Computed values

formula  symmetry  functional  remark  result
Cr3Ni7  C2/m  r2SCAN  -  unit-cell volume 222.2 Å³; number of atoms in the cell 20; volume per atom 11.11 Å³
Ag13Cd3  Amm2  r2SCAN+D4  -  unit-cell volume 560.6 Å³; number of formula units Z 2
Ca4LaO(BO3)3  Cm  r2SCAN+D4  -  unit-cell volume 461.5 Å³; number of formula units Z 2
Ca2Rh3Ir  R-3m  r2SCAN+rVV10  -  unit-cell volume (hexagonal axes) 314.1 Å³; number of formula units Z 3
GeIn2Ti6  P-62m  r2SCAN  -  unit-cell volume 164.7 Å³; number of atoms in the cell 9; volume per atom 18.30 Å³
Co3GeSi2Ta3  P-6  LDA  -  unit-cell volume (Z = 1) 116.9 Å³; volume per atom 12.99 Å³
Br6CdFe2I2  P-3  r2SCAN+U+rVV10  -  unit-cell volume 387.5 Å³; number of atoms in the cell 11; volume per atom 35.23 Å³
LaBa2Cu3O7  Pmmm  MACE-MPA-0 (machine-learned potential)  -  unit-cell volume 185.3 Å³; number of formula units Z 1; volume per atom 14.26 Å³
F6LiNaZr  P312  PET-OMat-S (machine-learned potential)  -  unit-cell volume (Z = 1) 117.0 Å³
CuNNa2  Pbcm  HSE06  -  unit-cell volume (16 atoms) 246.4 Å³; volume per atom 15.40 Å³
La8Ga7MoO24  P-1  HSE06  -  unit-cell volume (Z = 1) 480.8 Å³; volume per atom 12.02 Å³
Mg3Pd4Sn2  P-3m1  PBEsol  -  unit-cell volume (Z = 1) 151.5 Å³
CdIn4P4S  R3m  r2SCAN+rVV10  -  unit-cell volume (hexagonal axes) 762.9 Å³; number of atoms in the cell 30
La4BiSbO4  Cmmm  SevenNet-l3i5 (machine-learned potential)  -  unit-cell volume (20 atoms) 470.2 Å³; volume per atom 23.51 Å³
AcRh2Sn  R-3m  r2SCAN  -  unit-cell volume (hexagonal axes, Z = 3) 275.4 Å³; volume per atom 22.95 Å³
1T-Te2V  -  PBE+D3(BJ)  -  unit-cell volume 69.89 Å³; number of formula units Z 1
Al3Rh  P63/mmc  PBEsol  -  unit-cell volume (Z = 2) 121.7 Å³
AlO4P  P-421m  CHGNet 0.3.0 (machine-learned potential)  -  unit-cell volume 98.52 Å³; number of atoms in the cell 12
Al4LaO9Sc  Cm  PBEsol  -  unit-cell volume 319.0 Å³; number of formula units Z 2
NbMoSe2S2  P3m1  PBE+D3(BJ)  -  unit-cell volume (Z = 1) 115.1 Å³
CrCu5  P4/mmm  MACE-MPA-0 (machine-learned potential)  not the ground state  unit-cell volume (6 atoms) 72.26 Å³; volume per atom 12.04 Å³
HNa  P63/mmc  PBE  -  unit-cell volume 66.60 Å³; number of atoms in the cell 4
Ba3Y  Cmmm  MS1  -  unit-cell volume (8 atoms) 425.4 Å³; volume per atom 53.18 Å³
Mg2Pb4S3Se3  C2/m  MACE-MPA-0 (machine-learned potential)  -  unit-cell volume (24 atoms) 615.8 Å³